Computed values

| Compound | Symmetry | Method | Result |
|---|---|---|---|
| tetragonal CaNi4Si4 | I4/m | r2SCAN | bare intraband plasma frequency ħω_p 2.87 eV; minimum principal-axis bare plasma energy ħω_p,min 2.61 eV; energy of the lowest plasmon mode 0.77 eV; spectral width of the transmission window above the plasmon 0.00 eV; solar absorptance α_s (opaque) 52 %; T_lum (film thickness 10 nm) 17 % |
| orthorhombic Pd4Ag3Au4 | Immm | r2SCAN | bare intraband plasma frequency ħω_p 5.56 eV; minimum principal-axis bare plasma energy ħω_p,min 4.72 eV; localized surface plasmon resonance quality factor −ε_1/ε_2 at 633 nm 0.35; solar absorptance α_s (opaque) 35 %; T_lum (film thickness 10 nm) 28 %; hyperbolic bandwidth 0.00 eV |
| tetragonal Ca2Ni4PtGe3 | P-4m2 | r2SCAN | bare intraband plasma frequency ħω_p 4.66 eV; minimum principal-axis bare plasma energy ħω_p,min 3.27 eV; energy of the lowest plasmon mode 14.35 eV; localized surface plasmon resonance quality factor −ε_1/ε_2 at 633 nm 0.55; solar absorptance α_s (opaque) 37 %; T_lum (film thickness 10 nm) 34 % |
| orthorhombic YMnAl | Imma | r2SCAN | bare intraband plasma frequency ħω_p 3.68 eV; minimum principal-axis bare plasma energy ħω_p,min 3.43 eV; energy of the lowest plasmon mode 14.22 eV; localized surface plasmon resonance quality factor −ε_1/ε_2 at 633 nm 0.24; solar absorptance α_s (opaque) 43 %; T_lum (film thickness 10 nm) 32 % |
| trigonal Ca3Pd9B2As | P-3m1 | r2SCAN | bare intraband plasma frequency ħω_p 2.06 eV; minimum principal-axis bare plasma energy ħω_p,min 1.89 eV; energy of the lowest plasmon mode 11.17 eV; localized surface plasmon resonance quality factor −ε_1/ε_2 at 633 nm 0.09; solar absorptance α_s (opaque) 43 %; T_lum (film thickness 10 nm) 30 % |
| orthorhombic Ba2RhIrIn4 | Amm2 | r2SCAN | bare intraband plasma frequency ħω_p 3.67 eV; minimum principal-axis bare plasma energy ħω_p,min 2.73 eV; energy of the lowest plasmon mode 10.81 eV; localized surface plasmon resonance quality factor −ε_1/ε_2 at 633 nm 0.24; solar absorptance α_s (opaque) 43 %; T_lum (film thickness 10 nm) 35 % |
| tetragonal TiFeRhPt | I-4m2 | r2SCAN | bare intraband plasma frequency ħω_p 4.99 eV; minimum principal-axis bare plasma energy ħω_p,min 4.60 eV; energy of the lowest plasmon mode 11.55 eV; solar absorptance α_s (opaque) 41 %; T_lum (film thickness 10 nm) 12 %; hyperbolic bandwidth 0.00 eV |
| hexagonal Ca5Pt3 | P6_3/mcm | r2SCAN | bare intraband plasma frequency ħω_p 2.81 eV; minimum principal-axis bare plasma energy ħω_p,min 1.92 eV; energy of the lowest plasmon mode 5.53 eV; localized surface plasmon resonance quality factor −ε_1/ε_2 at 633 nm 0.56; solar absorptance α_s (opaque) 43 %; T_lum (film thickness 10 nm) 43 % |
| DyAl2 | Fd-3m | r2SCAN | bare intraband plasma frequency ħω_p 3.71 eV; energy of the lowest plasmon mode 14.78 eV; solar absorptance α_s (opaque) 41 %; T_lum (film thickness 10 nm) 14 %; mean imaginary dielectric constant ε₂ due to interband transitions at wavelengths of 800 to 2500 nm 33 |
| cubic Ga4SnBi | F-43m | r2SCAN | bare intraband plasma frequency ħω_p 9.78 eV; energy of the lowest plasmon mode 13.50 eV; localized surface plasmon resonance quality factor −ε_1/ε_2 at 633 nm 2.3; solar absorptance α_s (opaque) 10 %; T_lum (film thickness 10 nm) 9 %; mean imaginary dielectric constant ε₂ due to interband transitions at wavelengths of 800 to 2500 nm 96 |